DFT (r2SCAN) predicts that Ag3Au4Ga (space group I4/mmm) (remark: metallic, and in good metals electrons carry most of the heat) has a bulk over shear modulus of 5.28, a longitudinal sound speed of 3.29 km/s, a transverse sound speed of 1.28 km/s, a mean sound speed of 1.45 km/s, a Debye temperature of 167 K and a minimum lattice thermal conductivity of 0.49 W/(m K). r²SCAN+rVV10 gives Ba16GeO17 (space group P1) a net magnetic moment of 0.00 μB per atom. LAK predicts that TiRu2Ge (space group Fm-3m) (under +3.6% shear between [110] and [001]) has a density of states within about 0.2 eV of the Fermi level of 0.016 states/eV per atom. r²SCAN+D4 predicts that VS2I2 (space group P-1) has a barrier to sliding of 0.84 meV/Å². DFT (r2SCAN) predicts that a dilute Ni solute in Cu (space group Fm-3m) (remark: it replaces Cu) has a heat of solution from its element of 0.06 eV, a heat of solution at saturation of 0.06 eV and a change of volume of -1.3 Å³ per solute atom. DFT (r2SCAN) gives MnNi9Al2 (space group P4/mmm) an absorption of a small sphere in water (400 to 700 nm) of 15 μm²/μm³ and an absorption of a small sphere in water (700 to 1350 nm) of 4.2 μm²/μm³. DFT (r2SCAN) predicts that TiMnRhGe (space group F-43m) has a mean electron effective mass of 3.03 electron masses. DFT-PBEsol predicts that Co4Pd3 (space group I4/mmm) has an electron phonon coupling lambda (carriers by spin, minority) of 0.86 and a transport electron phonon coupling (carriers by spin, minority) of 0.85.